Simulation summary

| Crystal | Space group | Theory | Result |
|---|---|---|---|
| rhombohedral LiHf2Al3 | R-3m | r2SCAN | unit cell volume (hexagonal axes, Z = 3) 307.1 Å³ |
| orthorhombic Ag2SbS3 | Imm2 | LDA | unit cell volume 268.4 Å³; number of formula units Z 2 |
| Ir3Mg | Cmmm | mBEEF | unit cell volume 111.0 Å³; number of formula units Z 2 |
| orthorhombic TiV2Ga3 | Cmmm | PBEsol | unit cell volume 167.9 Å³; number of formula units Z 2; volume per atom 13.99 Å³ |
| Nb9VO25 | P4/n | r2SCAN+rVV10 | unit cell volume (70 atoms) 945.7 Å³ |
| orthorhombic Ti3SiO8 | C222 | PW91 | unit cell volume (Z = 2) 263.3 Å³ |
| rhombohedral AgBiS2 | R-3m | MACE-MPA-0+D3(BJ) (machine-learned potential) | unit cell volume (hexagonal axes) 260.1 Å³; number of atoms in the cell 12 |
| cubic perovskite LiEuH3 | - | HSE06 | unit cell volume (Z = 1) 52.80 Å³ |
| monoclinic TiGeSi | C2/c | optB88-vdW | unit cell volume (Z = 4) 185.1 Å³ |
| monoclinic FeRhS4 | P2_1/c | r2SCAN | unit cell volume (Z = 2) 172.1 Å³ |
| orthorhombic CoGeO4 | Cmmm | r2SCAN | unit cell volume (Z = 2) 108.1 Å³; volume per atom 9.010 Å³ |
| M-type LuTaO4 | C2/c | SevenNet-0 (machine-learned potential) | unit cell volume 288.2 Å³; number of atoms in the cell 24 |
| orthorhombic YCd3 | Immm | PET-OMat-S (machine-learned potential) | unit cell volume (Z = 2) 186.2 Å³; volume per atom 23.28 Å³ |
| trigonal Ti2W3S4Se6 | P3m1 | r2SCAN+rVV10 | unit cell volume 300.1 Å³; number of atoms in the cell 15 |
| hexagonal BaTiSi3O9 | P-6c2 | MACE-MPA-0 (machine-learned potential) | unit cell volume 388.4 Å³; number of atoms in the cell 28 |
| WP | I41md | SevenNet-0 (machine-learned potential) | unit cell volume 117.2 Å³; number of formula units Z 4 |